Simulation summary

* rock-salt InSe [Fm-3m]: DFT (LDA) cell volume V 195.9 Å³, number of atoms in the cell 8, volume per atom 24.49 Å³
* SiTeS [I212121]: DFT (r2SCAN) cell volume (12 atoms) 345.0 Å³
* PtIrGe2 [Pmn21]: r2SCAN+rVV10 unit cell volume 126.7 Å³, number of formula units Z 2, volume per atom 15.84 Å³
* CrCoLa2O6 [R-3]: r2SCAN+U cell volume (hexagonal axes, Z = 3) 343.2 Å³, volume per atom 11.44 Å³
* antifluorite Li2Se [Fm-3m]: DFT (r2SCAN) unit cell volume 214.3 Å³, number of formula units Z 4
* Sc6TeS4 [C2/m]: DFT (r2SCAN) cell volume 438.7 Å³, number of formula units Z 2, volume per atom 19.94 Å³
* half-Heusler CoTiSb: WC unit cell volume 199.9 Å³, number of atoms in the cell 12
* AuV2 [P-1]: DFT-PBEsol unit cell volume 85.83 Å³, number of formula units Z 2
* Al2MgO4 spinel [Fd-3m]: DFT-PBE unit cell volume 551.1 Å³, number of formula units Z 8
* ordered SrZn2Al0.5Ga0.5Ge [Amm2]: PBEsol+D3(BJ) unit cell volume (20 atoms) 378.8 Å³
* TiPdGe [Pnma]: DFT-PBEsol volume of the unit cell (Z = 4) 182.0 Å³, volume per atom 15.16 Å³
* GaAu2Ni [Pmmm]: hybrid DFT (HSE06) volume of the conventional unit cell 60.71 Å³, number of atoms in the cell 4
* AlTaHfC [P-6m2]: DFT-PBE unit cell volume (8 atoms) 123.4 Å³
* CdHgS2 [R3m]: DFT-PBE volume of the conventional unit cell (hexagonal axes) 318.6 Å³, number of atoms in the cell 12
* PdAg2Se [Cmcm]: DFT-PBEsol unit cell volume 281.3 Å³, number of atoms in the cell 16
* NiKO2 [I-42d]: DFT (r2SCAN) cell volume (Z = 4) 235.8 Å³
* Sr2NiPuO6 [P21/c]: r2SCAN+U unit-cell volume (Z = 2) 266.4 Å³, volume per atom 13.32 Å³
* Ba6Al4(B6O13)(B6O14)(BO3)2 [P-1]: r2SCAN0 unit cell volume (114 atoms) 1414 Å³
* LiMgTcSi [P4/nmm]: DFT (r2SCAN) volume of the unit cell (Z = 2) 114.6 Å³
* ordered Ge0.2Si0.8C [R3m]: DFT-PBE conventional cell volume (hexagonal axes, 30 atoms) 324.8 Å³, volume per atom 10.83 Å³
* GeWO5 [P21/c]: r2SCAN+rVV10 cell volume V (28 atoms) 289.5 Å³
* Cd3PCl3 [P-3m1]: r2SCAN+rVV10 unit cell volume 358.4 Å³, number of formula units Z 2, volume per atom 25.60 Å³
* WNbCSn [P-6m2]: DFT-PBEsol volume of the unit cell (Z = 2) 120.4 Å³
* Be13C5N2 [P4/mmm]: DFT (r2SCAN) volume of the conventional unit cell 145.0 Å³, number of formula units Z 1, volume per atom 7.250 Å³